Compound	Symmetry	System	Method	Remark	Formation energy (EF = Eg/2) [eV]
pseudowollastonite-type NO₂SiY	C2/c	silicon-site aluminum, site 8f at 0.2 0.21 0.12, in the growth that favours it most	r2SCAN with HSE06 band edges	further charges may be stable; By its imaginary polar vibration the perfect crystal would distort at 0 K, and these numbers are for the undistorted form	1.24
GaAl3Sb4	P-43m	Si on Al's site, in the growth that favours it most	r2SCAN+rVV10 with HSE06 band edges	-	0.62
orthorhombic BrO₄Y₃	Cmcm	yttrium self-interstitial, in the growth that favours it most	r2SCAN with HSE06 band edges	-	-0.58
monoclinic Ba₃S₇Sb₂	C2/c	sulfur-site chlorine, site 8f at 0.25 0.1 0.63, in the growth that favours it most	r2SCAN+rVV10 with HSE06 band edges	further charges may be stable	0.64
triclinic HfNa₂O₇Si₂	P1̄	sodium-site magnesium, site 2i at 0.26 0.15 0.51, in the growth that favours it most	r2SCAN with HSE06 band edges	further charges may be stable	0.24
BiCuW2O8	P-1	F on O's site, site 2i at 0.5 0.73 0.92, in the growth that favours it most	r2SCAN with HSE06 band edges	further charges may be stable	1.07
monoclinic PSbSr₂Zn	P2₁/m	phosphorus-site carbon, in the growth that favours it most	r2SCAN+rVV10 with HSE06 band edges	-	2.47
defect-spinel aluminum sulfide	-	aluminum-site thulium, site 16h at 0 0.02 0.67, in the growth that favours it most	r2SCAN with HSE06 band edges	-	0.81
monoclinic AsMgPSi	Cc	hydrogen interstitial, in the growth that favours it most	r2SCAN with HSE06 band edges	-	1.47
α-lithium hexafluoroaluminate	-	hydrogen interstitial, in the growth that favours it most	r2SCAN with HSE06 band edges	-	1.78
rhombohedral O₆ScY₃	R3̄	vacancy on the scandium sublattice, site 3b at 0 0 0.5, in the growth that favours it most	r2SCAN with HSE06 band edges	-	2.29
wurtzite InP	P63mc	Mg on In's site, in the growth that favours it most	r2SCAN+rVV10 with HSE06 band edges	-	0.43